Calculated properties

| compound | symmetry | method | remark | result |
|---|---|---|---|---|
| CaHgO2 | P63/mmc | LAK | - | cell volume V 142.4 Å³; number of atoms in the cell 8 |
| ordered In0.5Ga0.5Sb | P3m1, #156 | MS2 | - | cell volume V 125.4 Å³; number of atoms in the cell 4; volume per atom 31.35 Å³ |
| ZrBeSi | P-6m2, #187 | r²SCAN | - | unit cell volume (Z = 1) 43.62 Å³ |
| NaBiO2 | C2/m, #12 | LDA | - | volume of the unit cell (Z = 4) 260.8 Å³; volume per atom 16.30 Å³ |
| Ir7Si | P4/mmm, #123 | r²SCAN | - | conventional cell volume (8 atoms) 111.9 Å³ |
| IrPtCuAl3 | Cmmm | r²SCAN | - | volume of the unit cell 655.3 Å³; number of atoms in the cell 48; volume per atom 13.65 Å³ |
| BiSb3Se2Te4 | Pm, #6 | HSE06+D3(BJ) | - | conventional cell volume (10 atoms) 291.7 Å³ |
| Ti3Pt | Pm-3n, #223 | GGA-PBEsol | - | cell volume V 123.6 Å³; number of atoms in the cell 8 |
| Li7MoO6 | P1, #1 | r2SCAN+U | - | unit cell volume 126.6 Å³; number of atoms in the cell 14 |
| Be4Si2O7(OH)2 | Cmc21 | B3LYP | - | cell volume (Z = 4) 624.2 Å³ |
| Cd2Zn2SeTe3 | Pmm2 | r²SCAN | - | cell volume 241.4 Å³; number of formula units Z 1 |
| MgZn6S7 | R3m | r²SCAN | - | volume of the unit cell (hexagonal axes, 42 atoms) 838.7 Å³; volume per atom 19.97 Å³ |
| SnCdO2 | Cm, #8 | SevenNet-0+D3(BJ) (machine-learned potential) | - | volume of the conventional unit cell (Z = 6) 443.9 Å³; volume per atom 18.50 Å³ |
| Sn3SSe5 | Cm, #8 | rev-vdW-DF2 | - | conventional cell volume (Z = 2) 463.8 Å³; volume per atom 25.77 Å³ |
| YTaSb | P4/nmm, #129 | vdW-DF3-opt1 | - | cell volume V 136.0 Å³; number of formula units Z 2 |
| MgFeRh4Al2 | P4/mmm, #123 | r²SCAN | - | unit cell volume (8 atoms) 108.1 Å³ |
| Pb(SCN)2 | Pm | r²SCAN | - | unit cell volume 151.7 Å³; number of formula units Z 1 |
| GeSc2Te4 | I-4m2, #119 | GAM | - | conventional cell volume 440.7 Å³; number of formula units Z 2; volume per atom 31.48 Å³ |
| Li6Ca2Ir6As7 | P-6, #174 | r2SCAN+rVV10 | - | unit cell volume 330.1 Å³; number of atoms in the cell 21 |
| BaAuCdGe2 | I-4m2, #119 | r²SCAN | - | cell volume V 236.7 Å³; number of formula units Z 2 |
| SrPaO2N | I4/mcm | r²SCAN | - | unit cell volume 319.6 Å³; number of formula units Z 4 |
| Be2Al3As3Te2 | Imm2, #44 | r²SCAN | - | unit-cell volume 456.0 Å³; number of formula units Z 2 |
| AgCuHgSiTe4 | I-4, #82 | r2SCAN+rVV10 | - | unit cell volume (16 atoms) 466.9 Å³ |
| Cu2Cr5Se8 | Pm, #6 | r2SCAN+rVV10 | - | unit cell volume 288.8 Å³; number of formula units Z 1 |
| InGe2TaTe8 | Cm, #8 | PBE+D3(BJ) | - | unit cell volume 676.4 Å³; number of atoms in the cell 24; volume per atom 28.18 Å³ |
| Au3TaS3Te | R3m | HSE06 | - | unit cell volume (hexagonal axes, 24 atoms) 658.2 Å³ |
| BiGaSe2Te | R3m, #160 | PBE+D3(BJ) | - | unit cell volume (hexagonal axes, 15 atoms) 398.3 Å³ |
| PuSi3 | Pm-3m, #221 | LDA | not the ground state | unit-cell volume 61.86 Å³; number of atoms in the cell 4 |
| Ba8As4OH2 | I4/mmm, #139 | PBE+D3(BJ) | - | unit cell volume (Z = 2) 938.5 Å³; volume per atom 31.28 Å³ |
| Mg2PdBi | P4/mmm | r²SCAN | - | unit cell volume 84.32 Å³; number of formula units Z 1 |
| RhSi | P2_1/c, #14 | PET-OMAD-S (machine-learned potential) | - | unit-cell volume (Z = 4) 103.9 Å³ |
| MgTiCo6C2 | P4/mmm, #123 | MACE-MPA-0 (machine-learned potential) | - | cell volume V 105.8 Å³; number of atoms in the cell 10; volume per atom 10.58 Å³ |